Q: What does r2SCAN give for Nb<sub>2</sub>CP MAX phase?
A: The N(E<sub>F</sub>) is 0.33 per eV per atom.

Q: What does r²SCAN+U give for UInRbBr<sub>6</sub> [P-31c, no. 163]?
A: The magnitude of the In quadrupole coupling constant is 29.9 MHz, the highest pure quadrupole resonance frequency of indium is 4.98 MHz, the principal EFG component V<sub>zz</sub> at the Br site is 8.47 ×10²¹ V/m², the (V<sub>xx</sub> − V<sub>yy</sub>)/V<sub>zz</sub> at the Br site is 0.89, the magnitude of the Br quadrupole coupling constant is 63.2 MHz and the highest pure quadrupole resonance frequency of bromine is 35.6 MHz.

Task: estimate the a dielectric-dependent hybrid + spin-orbit coupling result for the junction between KTa<sub>0.75</sub>Sb<sub>0.25</sub>O<sub>3</sub> and NaNbO<sub>3</sub>, strained to KTa<sub>0.75</sub>Sb<sub>0.25</sub>O<sub>3</sub> (001).
Answer: VBO (KTa<sub>0.75</sub>Sb<sub>0.25</sub>O<sub>3</sub> relative to NaNbO<sub>3</sub>) -0.404 eV, calculated band gap E<sub>g</sub> of KTa<sub>0.75</sub>Sb<sub>0.25</sub>O<sub>3</sub> 4.124 eV and calculated band gap E<sub>g</sub> of NaNbO<sub>3</sub> 3.160 eV

Task: estimate the r2SCAN result for CoNi12Sb3 [P4/mmm].
Answer: formation enthalpy -0.05 eV per atom

Task: estimate the r²SCAN+rVV10 result for ZnSb<sub>4</sub>N<sub>6</sub>H<sub>18</sub>S<sub>7</sub> [P-1, no. 2].
Answer: C<sub>45</sub> 0.5 GPa, C<sub>46</sub> -1.6 GPa and C<sub>56</sub> 0.8 GPa

Task: estimate the HSE06 result for As vacancy in MgSnAsP [I212121].
Answer: trap level E<sub>t</sub> − E<sub>v</sub> (+/0) 0.64 eV, trap depth E<sub>c</sub> − E<sub>t</sub> (+/0) 1.07 eV, trap level E<sub>t</sub> − E<sub>v</sub> (0/-) 0.88 eV and trap depth E<sub>c</sub> − E<sub>t</sub> (0/-) 0.83 eV

Task: estimate the r2SCAN result for Bi7Ta3O18 [P1] (remark: signs depend on the cell's orientation).
Answer: piezoelectric charge coefficient d31 -2.1 pC/N, piezoelectric charge coefficient d32 -2.2 pC/N, piezoelectric charge coefficient d33 2.6 pC/N, piezoelectric charge coefficient d34 -2.4 pC/N, piezoelectric charge coefficient d35 2.7 pC/N and piezoelectric charge coefficient d36 5.5 pC/N

Task: estimate the LDA result for Bi substituting for Pt (site 2 of 2) in VPt3Te8 [P-3m1] (1 in 9).
Answer: DOS within ~0.4 eV of E<sub>F</sub> 0.556 states/eV per atom, near-E<sub>F</sub> spin polarization 39.91 %, cell spin magnetic moment 4.804 Bohr magnetons and largest local magnetic moment (spin contribution) 1.683 Bohr magnetons

Q: What does r²SCAN+rVV10 give for Pb<sub>2</sub>SrP<sub>2</sub> [R-3m, no. 166]?
A: The avg. Bader charge (Sr) is 1.42 e, the avg. Bader charge (Pb) is 0.55 e and the avg. Bader charge (P) is -1.26 e.

Q: What does r²SCAN with HSE06 band edges give for an As-on-Zn antisite in chalcopyrite ZnSiAs<sub>2</sub> [I-42d, no. 122] (at the defect's most favorable μ limit)?
A: The energy of defect formation with the Fermi level at the gap centre is 1.97 eV.

Task: estimate the r2SCAN result for AlCu<sub>2</sub>Pd<sub>4</sub>La [R-3m, no. 166].
Answer: 5d-projected local density of states at the Fermi level per eV per lanthanum atom 0.85, 4f-projected local density of states at the Fermi level per eV per lanthanum atom 0.085, 4d-projected local density of states at the Fermi level per eV per palladium atom 0.18, 3d-projected local density of states at the Fermi level per eV per copper atom 0.12 and 3p-projected local density of states at the Fermi level per eV per aluminum atom 0.42

Q: What does r2SCAN give for La3Pd2Ag9 [Immm]?
A: The lanthanum 5d occupation number per atom is 2.2, the band center ε_5d − E<sub>F</sub> of occupied La states is -2.42 eV, the lanthanum 4f occupation number per atom is 0.2, the band center ε_4f − E<sub>F</sub> of occupied La states is -2.28 eV, the palladium 4d occupation number per atom is 9.4 and the band center ε_4d − E<sub>F</sub> of occupied Pd states is -2.75 eV.

Q: What does MACE-MPA-0 (machine-learned potential) give for ZrHfNb2N4 [P3m1]?
A: The elastic stiffness coefficient c<sub>44</sub> is 165.5 GPa, the ν (Hill average) is 0.266, the longitudinal wave velocity of the polycrystalline aggregate is 7.645 km s⁻¹, the transverse elastic wave velocity in the polycrystal is 4.320 km s⁻¹ and the Θ<sub>D</sub> (elastic) is 637.3 K.

Task: estimate the r2SCAN result for Sc10Ge3Te3 [P-62m].
Answer: volume dependence of the magnetic moment, ∂ln m/∂ln V 2.17 and K 81.2 GPa

Q: What does HSE06 give for Na<sub>6</sub>AsBi [P-6m2, no. 187]?
A: The unit-cell parameter a is 5.254 angstrom, the c-axis length is 9.328 angstrom, the density ρ is 3.141 g/cm3, the mean nearest-neighbour (NN) spacing is 3.011 angstrom and the shortest nearest-neighbor distance is 2.993 angstrom.

Task: estimate the HSE06 + spin-orbit coupling result for n-type conduction in TaCuSrS<sub>4</sub> [P2<sub>1</sub>/m, no. 11].
Answer: Seebeck coefficient α for a doping density of 1e+18/cm³ at 900 K -778 μV K⁻¹, Seebeck coefficient α for a doping density of 1e+19/cm³ at 900 K -579 μV K⁻¹, Seebeck coefficient α for a doping density of 1e+20/cm³ at 900 K -381 μV K⁻¹ and Seebeck coefficient α for a doping density of 1e+21/cm³ at 900 K -185 μV K⁻¹